{"compound": "HfPd2In", "space_group": "P4/mmm", "system": "-0.8% biaxial strain in the (001) plane", "method": "PBEsol+DMFT", "γ [mJ/(mol K²)]": 4.984}
{"compound": "Ag2SnSe2S", "space_group": "Cmc21", "system": "element: Ag", "method": "r²SCAN+rVV10, harmonic, at constant volume", "C_v (r2SCAN, harmonic, T = 298 K) [J/(mol K)]": 142.8}
{"compound": "Ni3MoO6 (nickel molybdenum oxide)", "space_group": "P21/c, #14", "method": "PET-OMat, harmonic, at constant volume, on a structure that the potential relaxed and DFT didn't", "harmonic vibrational heat capacity at T = 298 K using a machine-learning force field (MLFF) [J/(mol K)]": 194}
{"compound": "intermetallic V2MoPd", "space_group": "P4/mmm, #123", "method": "r2SCAN meta-GGA", "convex hull distance ΔE_hull [meV atom⁻¹]": 75, "E_coh per atom [eV/atom]": 4.89, "DOS(E_F) [per eV per atom]": 0.96, "bare Sommerfeld coefficient [mJ/(mol K²)]": 9.04, "D_calc [g/cm3]": 8.77}
{"compound": "Pd3Cd", "space_group": "R-3m", "method": "PBEsol+DMFT", "γ [mJ/(mol K²)]": 6.328}
{"compound": "Nb4GaGe (niobium gallium germanide)", "space_group": "P4/mcc, #124", "method": "r2SCAN meta-GGA", "convex hull distance ΔE_hull [meV atom⁻¹]": 59, "E_coh per atom [eV/atom]": 5.79, "DOS(E_F) [per eV per atom]": 0.62, "bare Sommerfeld coefficient [mJ/(mol K²)]": 8.82, "D_calc [g/cm3]": 8.35}
{"compound": "Sc4Mg3Cu", "space_group": "P4/mmm", "system": "temperature: 300", "method": "PET-MAD, anharmonic (SCPH), at 300 K, on a structure that the potential relaxed and DFT didn't", "MLIP-based SCPH volume V at T = 300 K [Å³/atom]": 22.22, "SCPH vibrational entropy S_vib at 300 K (MLIP) [J/(mol K)]": 264.8}
{"compound": "HoNiC2 (holmium nickel carbide)", "space_group": "Amm2, #38", "method": "r2SCAN meta-GGA", "convex hull distance ΔE_hull [meV atom⁻¹]": 0.0, "DOS(E_F) [per eV per atom]": 0.25, "bare Sommerfeld coefficient [mJ/(mol K²)]": 2.40, "D_calc [g/cm3]": 8.67}
{"compound": "intermetallic ZrAu3Zn2", "space_group": "P-3m1, #164", "method": "r2SCAN meta-GGA", "convex hull distance ΔE_hull [meV atom⁻¹]": 29, "E_coh per atom [eV/atom]": 3.54, "DOS(E_F) [per eV per atom]": 0.39, "bare Sommerfeld coefficient [mJ/(mol K²)]": 5.46, "D_calc [g/cm3]": 13.1, "ΔH_f (incl. SOC) [eV/atom]": -0.408}
{"compound": "LiCrBr4", "space_group": "P2/m", "method": "r²SCAN+U+rVV10", "constant-volume heat capacity (Cv, 50 K) [J/(mol K)]": 49.8, "constant-volume heat capacity (Cv, 100 K) [J/(mol K)]": 97.2, "constant-volume heat capacity (Cv, 200 K) [J/(mol K)]": 131.4, "constant-volume heat capacity (Cv, 298 K) [J/(mol K)]": 141.0, "constant-volume heat capacity (Cv, 600 K) [J/(mol K)]": 147.6, "constant-volume heat capacity (Cv, 1000 K) [J/(mol K)]": 148.8}
{"compound": "VNbAs2P2", "space_group": "Cm, #8", "method": "r2SCAN meta-GGA", "lowest zone-centre optic mode frequency (negative when imaginary) [cm^-1]": 147.8, "mean linear thermal expansivity at 300 K [ppm/K]": 7.188, "mode-averaged Grüneisen parameter at T = 300 K": 1.339, "heat capacity C_p at 300 K [J/(mol K)]": 133.92, "298.15 K entropy [J/(mol K)]": 144.06}
{"compound": "Pt2AuZn6", "space_group": "Immm", "method": "r2SCAN meta-GGA", "convex hull distance ΔE_hull [meV atom⁻¹]": 90, "E_coh per atom [eV/atom]": 2.95, "DOS(E_F) [per eV per atom]": 0.28, "bare Sommerfeld coefficient [mJ/(mol K²)]": 6.03, "D_calc [g/cm3]": 10.5, "ΔH_f (incl. SOC) [eV/atom]": -0.313}
{"compound": "CaAl2O(BO3)2", "space_group": "R-3c, #167", "method": "r2SCAN meta-GGA", "V(300 K) [Å³/atom]": 13.12, "theoretical density at a temperature of 300 K [g/cm3]": 2.40, "B_static [GPa]": 109, "bulk modulus at 0 K [GPa]": 106, "bulk modulus at 300 K [GPa]": 107, "constant-pressure heat capacity at 300 K [J/(mol K)]": 184}
{"compound": "Ti2Cu3Ag3", "space_group": "Pmm2", "system": "1 + 1 superlattice", "method": "PBEsol+DMFT", "γ [mJ/(mol K²)]": 19.504}
{"compound": "intermetallic Pd4Ni", "space_group": "I4/mmm, #139", "system": "+2% uniaxial strain along [110]", "method": "PBEsol+DMFT", "γ [mJ/(mol K²)]": 41.355}
{"compound": "VAgZn2", "space_group": "P4/mmm", "method": "PBEsol+DMFT", "γ [mJ/(mol K²)]": 8.800}
{"compound": "Mo2B3 (molybdenum boride)", "space_group": "Cmcm, #63", "method": "PBEsol+DMFT", "γ [mJ/(mol K²)]": 5.405}
{"compound": "Y2RhIrAl", "space_group": "Imm2", "method": "r2SCAN meta-GGA", "convex hull distance ΔE_hull [meV atom⁻¹]": 0.0, "E_coh per atom [eV/atom]": 5.85, "DOS(E_F) [per eV per atom]": 0.49, "bare Sommerfeld coefficient [mJ/(mol K²)]": 5.80, "D_calc [g/cm3]": 8.25, "ΔH_f (incl. SOC) [eV/atom]": -0.968}
{"compound": "SrLaPt2", "space_group": "P21/m", "method": "r2SCAN meta-GGA", "convex hull distance ΔE_hull [meV atom⁻¹]": 0.0, "E_coh per atom [eV/atom]": 5.38, "DOS(E_F) [per eV per atom]": 0.48, "bare Sommerfeld coefficient [mJ/(mol K²)]": 4.52, "D_calc [g/cm3]": 9.87, "ΔH_f (incl. SOC) [eV/atom]": -1.054}
{"compound": "RbCe2Se3 (rubidium cerium selenide)", "space_group": "P63/mmc, #194", "method": "r²SCAN+rVV10", "convex hull distance ΔE_hull [meV atom⁻¹]": 15, "E_coh per atom [eV/atom]": 4.98, "DOS(E_F) [per eV per atom]": 0.40, "bare Sommerfeld coefficient [mJ/(mol K²)]": 5.64, "D_calc [g/cm3]": 5.42}
{"compound": "V4MoRu", "space_group": "P4/mmm", "method": "r2SCAN meta-GGA", "convex hull distance ΔE_hull [meV atom⁻¹]": 10, "E_coh per atom [eV/atom]": 5.37, "DOS(E_F) [per eV per atom]": 0.46, "bare Sommerfeld coefficient [mJ/(mol K²)]": 6.60, "D_calc [g/cm3]": 8.19}
{"compound": "intermetallic SrPdAl", "space_group": "Pnma, #62", "method": "r2SCAN meta-GGA", "convex hull distance ΔE_hull [meV atom⁻¹]": 43, "E_coh per atom [eV/atom]": 3.80, "DOS(E_F) [per eV per atom]": 0.46, "bare Sommerfeld coefficient [mJ/(mol K²)]": 3.27, "D_calc [g/cm3]": 5.30}
{"compound": "orthorhombic ZnCl2", "method": "r²SCAN+rVV10", "phonon entropy S_ph(50 K) [J/(mol K)]": 17.7, "phonon entropy S_ph(100 K) [J/(mol K)]": 43.2, "phonon entropy S_ph(200 K) [J/(mol K)]": 81.9, "phonon entropy S_ph(298 K) [J/(mol K)]": 108.6, "phonon entropy S_ph(600 K) [J/(mol K)]": 159.0, "phonon entropy S_ph(1000 K) [J/(mol K)]": 196.8, "expt.": "ZnCl2 (α, I-42d): standard entropy = 111.5 J/(mol K) (298 K)"}
{"compound": "La3Pd2Zn2Ge4", "space_group": "Immm", "method": "r2SCAN meta-GGA", "convex hull distance ΔE_hull [meV atom⁻¹]": 5, "E_coh per atom [eV/atom]": 4.35, "DOS(E_F) [per eV per atom]": 0.43, "bare Sommerfeld coefficient [mJ/(mol K²)]": 11.2, "D_calc [g/cm3]": 7.40}